Task: estimate the PBEsol result for monoclinic Hf3Si3N8 [No. 5].
Answer: volume of the conventional unit cell 323.3 Å³ and number of formula units Z 2

Task: estimate the r2SCAN+U result for triclinic Li7Ni5V6O24 [No. 2].
Answer: volume of the conventional unit cell (Z = 1) 409.5 Å³

Task: estimate the r2SCAN+rVV10 result for trigonal Lu2N [No. 164].
Answer: volume of the conventional unit cell (Z = 1) 56.17 Å³

Q: What does r2SCAN give for tetragonal Ti2Ni [No. 139]?
A: The volume of the conventional unit cell is 86.65 Å³, the number of atoms in the cell is 6 and the volume per atom is 14.44 Å³.

Task: estimate the PBEsol result for orthorhombic Sr2ReC2 [No. 62].
Answer: volume of the conventional unit cell 406.0 Å³ and number of formula units Z 4

Q: What does PET-OMAD-S (machine-learned potential) give for rhombohedral Li2BiSbO6 [No. 146]?
A: The volume of the conventional unit cell (hexagonal axes) is 357.8 Å³, the number of atoms in the cell is 30 and the volume per atom is 11.93 Å³.

Q: What does SevenNet-l3i5 (machine-learned potential) give for tetragonal bismuth oxytelluride [No. 139]?
A: The volume of the conventional unit cell (10 atoms) is 208.4 Å³ and the volume per atom is 20.84 Å³.

Task: estimate the LDA result for Sr3ZrHfTiO9 [Amm2].
Answer: volume of the conventional unit cell (Z = 2) 388.3 Å³

Task: estimate the AM05 result for trigonal AuCu2In [No. 164].
Answer: volume of the conventional unit cell 63.28 Å³ and number of atoms in the cell 4

Q: What does HSE06 give for TaWNiAl5 [Pmm2]?
A: The volume of the conventional unit cell is 117.5 Å³ and the number of atoms in the cell is 8.

Q: What does TM give for ZrRuCoAl [F-43m]?
A: The volume of the conventional unit cell (16 atoms) is 230.8 Å³.

Q: What does HSE06+D3 give for trigonal InNHF [No. 164]?
A: The volume of the conventional unit cell is 92.48 Å³ and the number of formula units Z is 2.

Q: What does r2SCAN+rVV10 give for tetragonal CsNaS [No. 129]?
A: The volume of the conventional unit cell is 177.1 Å³, the number of formula units Z is 2 and the volume per atom is 29.51 Å³.

Q: What does r2SCAN give for La2Ir4AlGe3 [P-4m2]?
A: The volume of the conventional unit cell (10 atoms) is 186.7 Å³.

Q: What does PW91 give for A15 Nb3Sb?
A: The volume of the conventional unit cell (Z = 2) is 147.7 Å³.

Q: What does MACE-MPA-0 (machine-learned potential) give for Ti2FeN [R-3m] (remark: doubtful: it relaxed to a cell whose proportions differ from the given one's by over 8%)?
A: The volume of the conventional unit cell (hexagonal axes, Z = 3) is 139.7 Å³.

Q: What does r2SCAN give for cubic CaBi3 [No. 221]?
A: The volume of the conventional unit cell is 122.8 Å³ and the number of atoms in the cell is 4.

Q: What does r2SCAN give for monoclinic potassium gallium sulfate [No. 12]?
A: The volume of the conventional unit cell (Z = 2) is 319.9 Å³.

Q: What does PBE give for LaCo2BO6 [R32]?
A: The volume of the conventional unit cell (hexagonal axes) is 317.0 Å³, the number of atoms in the cell is 30 and the volume per atom is 10.57 Å³.

Task: estimate the PBEsol result for monoclinic Sr2In2Al [No. 12].
Answer: volume of the conventional unit cell (Z = 4) 595.5 Å³

Q: What does PET-OMat-S (machine-learned potential) give for monoclinic Sr2AuIn3 [No. 8]?
A: The volume of the conventional unit cell (Z = 2) is 347.1 Å³.

Task: estimate the LDA result for tetragonal Pb2TiMnO6 [No. 123].
Answer: volume of the conventional unit cell (10 atoms) 112.7 Å³

Q: What does r2SCAN give for cubic YMgAgGa [No. 216]?
A: The volume of the conventional unit cell (Z = 4) is 329.1 Å³.

Q: What does r2SCAN give for tetragonal Mn2PtAl [No. 139]?
A: The volume of the conventional unit cell (16 atoms) is 229.8 Å³ and the volume per atom is 14.36 Å³.

Task: estimate the r2SCAN+U result for orthorhombic ZnMo2O4 [No. 57].
Answer: volume of the conventional unit cell (28 atoms) 345.0 Å³

Q: What does PBEsol give for Al2RuCu2 [I4/mmm]?
A: The volume of the conventional unit cell (Z = 2) is 126.7 Å³ and the volume per atom is 12.67 Å³.

Q: What does PBEsol give for trigonal CoAu5Ga2Bi2 [No. 156]?
A: The volume of the conventional unit cell (Z = 1) is 205.1 Å³.

Q: What does HSE06 give for cubic KYRuH6 [No. 216]?
A: The volume of the conventional unit cell is 384.5 Å³ and the number of formula units Z is 4.

Task: estimate the vdW-DF2 result for hexagonal trimanganese silicide [No. 194] (remark: not the ground state).
Answer: volume of the conventional unit cell 96.07 Å³ and number of formula units Z 2

Task: estimate the r2SCAN+rVV10 result for monoclinic Cs2Hf2Te5 [No. 12].
Answer: volume of the conventional unit cell 670.0 Å³, number of formula units Z 2 and volume per atom 37.22 Å³

Q: What does HSE06 give for KInIBr2 [P1]?
A: The volume of the conventional unit cell is 401.3 Å³, the number of formula units Z is 2 and the volume per atom is 40.13 Å³.

Task: estimate the PET-OMat-S (machine-learned potential) result for HgAuBi2As2 [Pm].
Answer: volume of the conventional unit cell 164.5 Å³ and number of formula units Z 1